Computed values

Within Boltzmann equation in r2SCAN, α-zinc metaphosphate (temperature: 60) is found to have a directionally averaged lattice thermal conductivity κ$_{L}$ at 60 K from the r2SCAN phonon BTE of 27.61 W/m-K, a smallest principal value of the lattice thermal conductivity tensor at 60 K from the Boltzmann transport equation with r²SCAN of 20.05 W/m-K, a lattice thermal conductivity anisotropy ratio κ$_{max}$/κ$_{min}$ at 60 K (BTE, r2SCAN) of 2.12, a r2SCAN Boltzmann-equation mean phonon linewidth relative to frequency at 60 K of 0.26 % and a proportion of κ$_{L}$ due to wave-like phonon tunnelling at 60 K (Boltzmann equation, r2SCAN) of 0.12 %.